{"formula": "NbCuZn", "sg": "P-6m2", "xc": "r2SCAN", "min. optical phonon freq. at Γ (imag. as negative) [cm⁻¹]": 86.53, "phonon-induced electrical resistivity parallel to the basal plane at 300 K [μΩ·cm]": 80.93, "c-axis ρe-ph at 300 K [μΩ·cm]": 21.25, "electron-phonon interaction constant lambda": 0.715, "electron mean free path (EMFP) at 300 K [nm]": 2.805}
{"formula": "ScRhNiGa", "sg": "F-43m", "xc": "HISS", "min. optical phonon freq. at Γ (imag. as negative) [cm⁻¹]": 145.2}
{"formula": "RhCuAl6", "sg": "Fm-3m", "xc": "PET-OMAD-S (machine-learned potential)", "min. optical phonon freq. at Γ (imag. as negative) [cm⁻¹]": 93.38}
{"formula": "NaMgHgSb", "sg": "F-43m", "xc": "PET-OMAD-S (machine-learned potential)", "min. optical phonon freq. at Γ (imag. as negative) [cm⁻¹]": 64.65}